First-principles data

r²SCAN+rVV10 with HSE06 band edges run on InGa₂Sb₃ [Cc, no. 9], Sb vacancy defect, 4a site (0.37, 0.41, 0.11), most favorable growth conditions for the defect finished: formation energy at the VBM for charge state +3 = 3.07 eV, formation energy at the VBM for charge state -1 = 2.44 eV, formation energy at the VBM for charge state -2 = 2.81 eV, formation energy at the VBM for charge state -3 = 3.31 eV
r²SCAN with HSE06 band edges run on CuGa₃As₂Se₂ [P-4m2, no. 115], C atom occupying an As lattice site, at the chemical potential limit most favorable to the defect finished: formation energy at the VBM for charge state 0 = 2.16 eV, formation energy at the VBM for charge state -1 = 2.21 eV
r²SCAN with HSE06 band edges run on Sr₃B₂S₆ [C2/c, no. 15], Li atom occupying a Sr lattice site, Wyckoff position 4e (0, 0.02, 0.25), at the chemical potential limit most favorable to the defect finished: formation energy at the VBM for charge state +1 = 0.73 eV, formation energy at the VBM for charge state 0 = 0.88 eV, formation energy at the VBM for charge state -1 = 1.71 eV
r²SCAN with HSE06 band edges run on Ca3Si8P14 [P21/c], P vacancy, site 4e at 0.16 0.55 0.87, in the growth that favours it most (remark: further charges may be stable) finished: formation energy at the VBM for charge state +1 = 0.81 eV, formation energy at the VBM for charge state 0 = 1.52 eV, formation energy at the VBM for charge state -1 = 2.84 eV, formation energy at the VBM for charge state -2 = 4.45 eV, formation energy at the VBM for charge state -3 = 6.26 eV
r²SCAN+rVV10 with HSE06 band edges run on TlSbP₂Se₆ [P2₁, no. 4], Cl atom occupying a Se lattice site, 2a site (0.09, 0.7, 0.23), most favorable growth conditions for the defect finished: formation energy at the VBM for charge state +1 = -0.30 eV, formation energy at the VBM for charge state -1 = 1.95 eV
r²SCAN+rVV10 with HSE06 band edges run on Sr₂ZnP₂ [Ibam, no. 72], Al atom occupying a Zn lattice site, at the chemical potential limit most favorable to the defect finished: formation energy at the VBM for charge state +1 = -0.60 eV, formation energy at the VBM for charge state 0 = 0.77 eV
r²SCAN with HSE06 band edges run on double perovskite Sr₂CaMoO₆, Mo vacancy defect, at the chemical potential limit most favorable to the defect finished: formation energy at the VBM for charge state -2 = 11.59 eV, formation energy at the VBM for charge state -3 = 14.84 eV, formation energy at the VBM for charge state -4 = 17.79 eV, formation energy at the VBM for charge state -5 = 21.07 eV, formation energy at the VBM for charge state -6 = 24.13 eV
r²SCAN with HSE06 band edges run on Ta₂Ni₃S₈ [Pbam, no. 55], S vacancy defect, lattice site 4h, frac. coords 0.08 0.36 0.5, in the growth limit where the defect forms most readily (remark: further charges may be stable) finished: formation energy at the VBM for charge state +1 = 0.77 eV, formation energy at the VBM for charge state 0 = 1.40 eV, formation energy at the VBM for charge state -1 = 2.67 eV, formation energy at the VBM for charge state -2 = 4.12 eV
r²SCAN with HSE06 band edges run on Mg₂HgZnS₄ [I-42m, no. 121], Mg antisite on the Zn site, at the chemical potential limit most favorable to the defect (remark: further charges may be stable) finished: formation energy at the VBM for charge state +2 = -0.16 eV, formation energy at the VBM for charge state 0 = 0.02 eV
r²SCAN+rVV10 with HSE06 band edges run on Sn₃TeSe₈ [R-3m, no. 166], F atom occupying a Se lattice site, lattice site 18h, frac. coords 0.16 0.84 0.08, in the growth limit where the defect forms most readily finished: formation energy at the VBM for charge state +1 = 0.14 eV, formation energy at the VBM for charge state 0 = 0.43 eV
r²SCAN with HSE06 band edges run on Ca₃AlN₃ [P2₁/c, no. 14], Fe atom occupying an Al lattice site, at the chemical potential limit most favorable to the defect (remark: further charges may be stable) finished: formation energy at the VBM for charge state 0 = 0.89 eV, formation energy at the VBM for charge state -1 = 3.44 eV, formation energy at the VBM for charge state -2 = 7.05 eV
r²SCAN+rVV10 with HSE06 band edges run on BiSbTe₃ [R3m, no. 160], Bi antisite on the Sb site, at the chemical potential limit most favorable to the defect finished: formation energy at the VBM for charge state 0 = -0.02 eV
r²SCAN with HSE06 band edges run on Cu2CdSnSe2S2 [C2], Cd vacancy, in the growth that favours it most finished: formation energy at the VBM for charge state 0 = 1.98 eV, formation energy at the VBM for charge state -1 = 2.09 eV, formation energy at the VBM for charge state -2 = 2.27 eV
r²SCAN+rVV10 with HSE06 band edges run on K₂AgAs₃Se₆ [P2₁/c, no. 14], Ge atom occupying an As lattice site, Wyckoff position 4e (0.39, 0.17, 0.51), at the chemical potential limit most favorable to the defect finished: formation energy at the VBM for charge state +1 = 0.55 eV, formation energy at the VBM for charge state 0 = 0.89 eV, formation energy at the VBM for charge state -1 = 1.64 eV
r²SCAN with HSE06 band edges run on LaCuTeS [P21/c], Zr on La's site, in the growth that favours it most (remark: further charges may be stable) finished: formation energy at the VBM for charge state +1 = 0.61 eV, formation energy at the VBM for charge state -1 = 2.89 eV
r²SCAN with HSE06 band edges run on Cu₂HgSiSe₂S₂ [Fmm2, no. 42], F atom occupying a S lattice site, at the chemical potential limit most favorable to the defect finished: formation energy at the VBM for charge state +1 = 0.27 eV, formation energy at the VBM for charge state 0 = 1.53 eV, formation energy at the VBM for charge state -1 = 2.46 eV
r²SCAN with HSE06 band edges run on CaMg₃GeN₄ [Cm, no. 8], Er atom occupying a Ca lattice site, μ_i fixed by the host's decomposition phases (remark: further charges may be stable) finished: formation energy at the VBM for charge state +1 = -0.31 eV
r²SCAN+rVV10 with HSE06 band edges run on AcBi₃S₆ [P2₁/m, no. 11], Bi vacancy defect, Wyckoff position 2e (0.06, 0.25, 0.16), at the chemical potential limit most favorable to the defect (remark: further charges may be stable) finished: formation energy at the VBM for charge state +3 = 0.54 eV, formation energy at the VBM for charge state +1 = 1.09 eV, formation energy at the VBM for charge state 0 = 2.58 eV, formation energy at the VBM for charge state -1 = 3.22 eV, formation energy at the VBM for charge state -3 = 4.82 eV
r²SCAN with HSE06 band edges run on Zn₂SnSiP₄ [I-4, no. 82], Si vacancy defect, at the chemical potential limit most favorable to the defect (remark: further charges may be stable) finished: formation energy at the VBM for charge state +2 = 1.06 eV, formation energy at the VBM for charge state +1 = 1.16 eV, formation energy at the VBM for charge state 0 = 1.59 eV, formation energy at the VBM for charge state -1 = 3.54 eV, formation energy at the VBM for charge state -2 = 5.47 eV, formation energy at the VBM for charge state -3 = 7.52 eV
r²SCAN with HSE06 band edges run on HZO [Cmmm, no. 65], Al atom occupying a Zr lattice site, at the chemical potential limit most favorable to the defect finished: formation energy at the VBM for charge state +1 = 2.04 eV, formation energy at the VBM for charge state 0 = 2.16 eV, formation energy at the VBM for charge state -1 = 3.15 eV
r²SCAN with HSE06 band edges run on strontium hafnate [Pnma, no. 62], interstitial Sr, at the chemical potential limit most favorable to the defect (remark: further charges may be stable) finished: formation energy at the VBM for charge state +2 = -3.38 eV, formation energy at the VBM for charge state 0 = 7.89 eV
r²SCAN with HSE06 band edges run on BaRh2Ge4S6 [Pbca], Cl on S's site, site 8c at 0.0 0.55 0.0, in the growth that favours it most finished: formation energy at the VBM for charge state +1 = -0.11 eV
r²SCAN with HSE06 band edges run on triclinic silver dimolybdate, H interstitial defect, μ_i fixed by the host's decomposition phases (remark: further charges may be stable) finished: formation energy at the VBM for charge state +1 = -1.10 eV, formation energy at the VBM for charge state 0 = 1.16 eV, formation energy at the VBM for charge state -1 = 4.76 eV
r²SCAN with HSE06 band edges run on double perovskite lanthanum zinc titanate, vanadium atom occupying a Zn lattice site, at the chemical potential limit most favorable to the defect (remark: further charges may be stable) finished: formation energy at the VBM for charge state +3 = -7.55 eV, formation energy at the VBM for charge state +2 = -5.57 eV, formation energy at the VBM for charge state +1 = -2.94 eV, formation energy at the VBM for charge state 0 = 0.27 eV